First-principles data

| Compound | Symmetry | Functional | Remark | Result |
|---|---|---|---|---|
| glassy GeSbSe (atomic ratio Ge:Sb:Se = 22:18:60) | - | r²SCAN+rVV10 | a learned potential made the glass; its conductivities tend to be high | minimum thermal conductivity κ$_{min}$ at room temperature from the Cahill model 0.28 W m-1 K-1; Cahill–Pohl κ$_{min}$ in the high-temperature limit 0.28 W m-1 K-1; longitudinal wave velocity 2.35 km s⁻¹; shear-wave velocity V$_S$ 1.29 km s⁻¹ |
| cubic LaMg$_2$ (111) deposited on hexagonal Ru (0001) | - | r²SCAN+rVV10 | - | work of separation per unit area 3.43 J/m²; smallest cross-interface atomic separation 2.43 Å; ΔΦ (LaMg$_2$ relative to Ru) -2.02 eV |
| BiITe | P3m1 | r²SCAN0 | - | highest zone-center phonon frequency with LO-TO splitting 159 cm-1 |
| IrNbS$_4$ | Pmn2$_1$ | r²SCAN+rVV10 | - | E$_{coh}$ (SOC) 5.20 eV atom⁻¹ |
| Sr2MnGaS5 | P1 | DFT (r2SCAN) | - | elastic stiffness C44 26.2 GPa; elastic stiffness C55 34.2 GPa; elastic stiffness C66 28.7 GPa; elastic stiffness C14 0.0 GPa; elastic stiffness C15 0.7 GPa; elastic stiffness C16 0.0 GPa |
| HfLuPt$_2$Sn$_2$ | I$\bar{4}$2d | DFT (r2SCAN) | - | theoretical bandgap 0.00 eV |
| MoPtRh$_2$ | Ama2 | DFT (r2SCAN) | - | bulk modulus 293 GPa |
| MnCo7 | Fm-3m | DFT (r2SCAN) | - | G-modulus 68 GPa |